Computed values

[DFT-r2SCAN] rhombohedral Zn₁₇MnHf (R3m, no. 160): magnetisation = 0.17 T, spin polarisation at Fermi level = -2 %
[DFT-r2SCAN] Pt6Cu3Al (P21/m): states at Fermi level with spin-orbit coupling = 0.58 per eV per atom, cohesive energy with spin-orbit coupling = 4.96 eV/atom
[DFT-PBEsol] tetragonal AlCuCoRu (P4mm, no. 99), shear strain of +2.25% between the [001] and [110] directions: magnetic moment = 0.40 μB per atom
[DFT-HSE06] rhombohedral LaAlO3 (R-3c), O 1s core level: binding energy from the valence band top = 526.64 eV
[M08-SO] cubic TiAu₃NaS₄ (P4̄3m, no. 215): calculated smallest direct gap = 3.896 eV
[r2SCAN+rVV10 with HSE06 band edges] orthorhombic Hg₂MgS₃ (Imm2, no. 44), Li at the Mg position, at the allowed chemical potentials that minimize its formation energy: formation energy with Fermi level at valence band top (charge +1) = 0.41 eV, formation energy with Fermi level at valence band top (charge -1) = 1.07 eV
[DFT-r2SCAN] largely disordered CuTi deposited on amorphous HfO₂, with 2 interfacial O atoms per nm² (remark: a learned potential made the glass; this method failed its lab check): effective work function = 3.846 eV
[r2SCAN+U+rVV10] monoclinic CuTl₃Rb₃Cl₈ (C2/m, no. 12): mean Bader charge (Rb) = 0.86 e, mean Bader charge (Tl) = 0.73 e, mean Bader charge (Cu) = 1.08 e, mean Bader charge (Cl) = -0.73 e
[PBEsol+DMFT] MnCuSi (Cm): largest lasting moment of a d shell in the paramagnet = 1.688 μB, largest instantaneous moment of a d shell = 2.432 μB
[PBEsol+U] orthorhombic Cr₂Ni₃O₈ (C222₁, no. 20): highest polar longitudinal frequency = 878 cm-1
[DFT-r2SCAN] orthorhombic BaGeO₂ (Cmcm, no. 63): density = 5.01 g/cm³, energy above competing phases = 99 meV/atom, cohesive energy = 5.18 eV/atom
[DFT-r2SCAN] orthorhombic InZn₃Y₂ (Fmmm, no. 69): wavelength (dip in reflectance) = 470 nm, reflectance (dip in reflectance) = 34 %
[r2SCAN+rVV10] trigonal Co₂Y₃Te₂ (P3̄m1, no. 164): shear modulus = 39 GPa, Young's modulus = 100 GPa
[DFT-PBEsol] orthorhombic Al₃RuTaTi (Amm2, no. 38): lowest optical phonon at the zone centre (negative if imaginary) = 112.6 cm⁻¹
[DFT-r2SCAN] monoclinic Pt₄Rh₄Ti (Cm, no. 8): mean Bader charge (Ti) = 1.64 e, mean Bader charge (Rh) = 0.03 e, mean Bader charge (Pt) = -0.44 e
[r2SCAN+rVV10] monoclinic InRbO (C2/m, no. 12): electron density of states mass = 0.70 m_e, effective density of conduction states at 300 K = 1.5e+19 per cm³, distance to the next conduction band = 1.35 eV, hole mass = 0.93 m_e, hole density of states mass = 1.8 m_e, effective density of valence states at 300 K = 6.2e+19 per cm³
[r2SCAN+rVV10 with HSE06 band edges] YAgTe2 (P-421m), interstitial H, in the growth that favours it most: formation energy with Fermi level in mid gap = 1.91 eV
[DFT-HSE06] MgPbSe2 (C2/m), (100) surface, 16.2 Å film: surface electron affinity = 3.19 eV
[DD-RSH-CAM] triclinic InZn₃CuS₅ (P1, no. 1), S vacancy, 1a position with (x, y, z) = (0.37, 0.2, 0.4) (remark: further charges may be stable): transition level above valence band (+2/0) = 1.45 eV, transition level below conduction band (+2/0) = 1.44 eV
[DFT-r2SCAN] monoclinic CuAs₂O₆ (C2/m, no. 12): vibrational free energy (50 K) = 81 meV/atom, vibrational free energy (100 K) = 80 meV/atom, vibrational free energy (200 K) = 74 meV/atom, vibrational free energy (298 K) = 62 meV/atom, vibrational free energy (1000 K) = -156 meV/atom
[r2SCAN+rVV10] monoclinic AcCeRb₂S₄ (P2/m, no. 10): other spins edge below the valence band top = 1.97 eV, other spins edge above the conduction band bottom = 0.14 eV
[DFT-r2SCAN] trigonal AlIn₂P₃ (P3m1, no. 156), Se at the P position (site 2 of 6), with 4.17% selenium: lattice constant a = 4.080 Å, lattice constant c = 20.06 Å, mean distance from the doped site to its 4 nearest neighbours = 2.640 Å, change in volume per atom = 0.712 %
[DFT-r2SCAN] orthorhombic SnRuTi (Pnma, no. 62): volume = 16.7 Å³ per atom
[r2SCANh] rhombohedral NdRbS₂ (R3̄m, no. 166) (remark: 4f levels left out): calculated band gap = 3.19 eV